First-principles data

compound & symmetry & system & functional & result \\
\hline
NbGaF6 & P312 & neutral F vacancy, 24-atom supercell & PBEsol+DMFT & largest persistent d-electron local moment in the paramagnet 0.938 Bohr magnetons; maximum instantaneous local moment of a d shell 1.392 Bohr magnetons \\
Na2LiFeH6 & Fm-3m & - & PBEsol+DMFT & largest persistent d-electron local moment in the paramagnet 1.134 Bohr magnetons; maximum instantaneous local moment of a d shell 1.629 Bohr magnetons \\
Ni3Se2 & Cmcm & - & PBEsol+DMFT & largest persistent d-electron local moment in the paramagnet 0.198 Bohr magnetons; maximum instantaneous local moment of a d shell 1.027 Bohr magnetons; quasi-particle mass in units of the bare band mass 1.725 \\
Fe2Ir3 & R-3m & - & PBEsol+DMFT & largest persistent d-electron local moment in the paramagnet 1.931 Bohr magnetons; maximum instantaneous local moment of a d shell 2.474 Bohr magnetons; quasi-particle mass in units of the bare band mass 3.306 \\
Mn8V3CrIr4 & Pm-3m & - & PBEsol+DMFT & largest persistent d-electron local moment in the paramagnet 3.448 Bohr magnetons; maximum instantaneous local moment of a d shell 3.733 Bohr magnetons \\
ZrScRu2Co4C2 & I4/mmm & - & PBEsol+DMFT & largest persistent d-electron local moment in the paramagnet 0.275 Bohr magnetons; maximum instantaneous local moment of a d shell 1.490 Bohr magnetons; quasi-particle mass in units of the bare band mass 1.578 \\
GdCoGa2 & Cmmm & - & PBEsol+DMFT & largest persistent d-electron local moment in the paramagnet 0.186 Bohr magnetons; maximum instantaneous local moment of a d shell 1.422 Bohr magnetons; quasi-particle mass in units of the bare band mass 1.221 \\
La6MnZnN2 & I4/mmm & - & PBEsol+DMFT & largest persistent d-electron local moment in the paramagnet 3.689 Bohr magnetons; maximum instantaneous local moment of a d shell 3.793 Bohr magnetons \\
ZrCo2Sb2 & P-3m1 & - & PBEsol+DMFT & largest persistent d-electron local moment in the paramagnet 0.190 Bohr magnetons; maximum instantaneous local moment of a d shell 1.393 Bohr magnetons; quasi-particle mass in units of the bare band mass 1.354 \\
AuNiP & P4/nmm & - & PBEsol+DMFT & largest persistent d-electron local moment in the paramagnet 0.066 Bohr magnetons; maximum instantaneous local moment of a d shell 0.991 Bohr magnetons; quasi-particle mass in units of the bare band mass 1.155 \\
Zr3Fe2Cu & P4/mmm & - & PBEsol+DMFT & largest persistent d-electron local moment in the paramagnet 0.366 Bohr magnetons; maximum instantaneous local moment of a d shell 1.738 Bohr magnetons; quasi-particle mass in units of the bare band mass 1.307 \\
NiAl2O4 & I4_1/amd & substitutional Zn on the Ni site, 1 out of 4 & PBEsol+DMFT & largest persistent d-electron local moment in the paramagnet 1.935 Bohr magnetons; maximum instantaneous local moment of a d shell 1.955 Bohr magnetons \\
Cu2GaTiS4 & I-4 & on the lattice of Cu2GaAlS4 & PBEsol+DMFT & largest persistent d-electron local moment in the paramagnet 0.908 Bohr magnetons; maximum instantaneous local moment of a d shell 1.587 Bohr magnetons; quasi-particle mass in units of the bare band mass 2.302 \\
MnCu4Hg5 & P4/mmm & +2.4% biaxial strain in the (001) plane & PBEsol+DMFT & largest persistent d-electron local moment in the paramagnet 3.667 Bohr magnetons; maximum instantaneous local moment of a d shell 3.755 Bohr magnetons \\
Fe & Fm-3m & +1.2% shear strain between [001] and [110] & PBEsol+DMFT & largest persistent d-electron local moment in the paramagnet 0.597 Bohr magnetons; maximum instantaneous local moment of a d shell 1.905 Bohr magnetons; quasi-particle mass in units of the bare band mass 1.866 \\
Ti3C (100) & Immm & thickness t = 9.1 Å & PBEsol+DMFT & largest persistent d-electron local moment in the paramagnet 0.290 Bohr magnetons; maximum instantaneous local moment of a d shell 1.682 Bohr magnetons; quasi-particle mass in units of the bare band mass 1.240 \\